compound & space group & method & remark & result \\
\hline
anduoite (RuAs₂) & - & DFT (r2SCAN) & - & unit-cell volume 101.2 Å³; number of formula units Z 2; volume per atom 16.86 Å³ \\
trigonal RbAu₃Te₂ & P3̄m1, #164 & DFT (LDA) & doubtful: it relaxed to a cell whose proportions differ from the given one's by over 8% & unit-cell volume (Z = 1) 181.7 Å³ \\
hexagonal Ti & P6/mmm, #191 & hybrid DFT (HSE06) & - & unit-cell volume 50.79 Å³; number of atoms in the cell 3; volume per atom 16.93 Å³ \\
NbNi3 & Pm-3m & MS2 & - & unit-cell volume 48.43 Å³; number of formula units Z 1 \\